Computed values

a learned potential, quasi-harmonic to first order, on a structure that the potential relaxed and DFT didn't predicts that Hg3Tl4 (space group I-43d) has an orientationally averaged coefficient of linear thermal expansion α at room temperature from a machine-learned interatomic potential of 39.1 10⁻⁶/K, an average Grüneisen parameter at room temperature from a machine-learning potential of 2.68, a (∂P/∂T)_V at room temperature from a machine-learned interatomic potential of 4.10 MPa/K, a linear thermal expansion coefficient along the a axis at room temperature from a machine-learning potential of 39.1 10⁻⁶/K, a coefficient of thermal expansion in the b direction at room temperature calculated with a machine learning interatomic potential of 39.1 10⁻⁶/K and a linear thermal expansion coefficient αc at room temperature calculated with a machine learning interatomic potential of 39.1 10⁻⁶/K.

a learned potential, quasi-harmonic to first order, on a structure that the potential relaxed and DFT didn't gives Cu₂ZnGa (space group Pnma, #62) an orientationally averaged coefficient of linear thermal expansion α at room temperature from a machine-learned interatomic potential of 19.4 10⁻⁶/K, an average Grüneisen parameter at room temperature from a machine-learning potential of 2.18, a (∂P/∂T)_V at room temperature from a machine-learned interatomic potential of 6.63 MPa/K, a linear thermal expansion coefficient along the a axis at room temperature from a machine-learning potential of 21.2 10⁻⁶/K, a coefficient of thermal expansion in the b direction at room temperature calculated with a machine learning interatomic potential of 15.2 10⁻⁶/K and a linear thermal expansion coefficient αc at room temperature calculated with a machine learning interatomic potential of 21.7 10⁻⁶/K.

a learned potential, quasi-harmonic to first order, on a structure that the potential relaxed and DFT didn't gives PrRhTl₄Pb (space group P4/mmm, #123) an orientationally averaged coefficient of linear thermal expansion α at room temperature from a machine-learned interatomic potential of 17.6 10⁻⁶/K, an average Grüneisen parameter at room temperature from a machine-learning potential of 2.24, a (∂P/∂T)_V at room temperature from a machine-learned interatomic potential of 3.71 MPa/K, a linear thermal expansion coefficient along the a axis at room temperature from a machine-learning potential of 17.1 10⁻⁶/K, a coefficient of thermal expansion in the b direction at room temperature calculated with a machine learning interatomic potential of 17.1 10⁻⁶/K and a linear thermal expansion coefficient αc at room temperature calculated with a machine learning interatomic potential of 18.6 10⁻⁶/K.

a learned potential, quasi-harmonic to first order, on a structure that the potential relaxed and DFT didn't gives Y2Os3Al7Si2 (space group Cmcm) an orientationally averaged coefficient of linear thermal expansion α at room temperature from a machine-learned interatomic potential of 8.3 10⁻⁶/K, a linear thermal expansivity α averaged over 300–1000 K with a machine-learned force field of 9.0 10⁻⁶/K, an average Grüneisen parameter at room temperature from a machine-learning potential of 1.53, a (∂P/∂T)_V at room temperature from a machine-learned interatomic potential of 3.44 MPa/K, a linear thermal expansion coefficient along the a axis at room temperature from a machine-learning potential of 8.7 10⁻⁶/K and a coefficient of thermal expansion in the b direction at room temperature calculated with a machine learning interatomic potential of 9.7 10⁻⁶/K.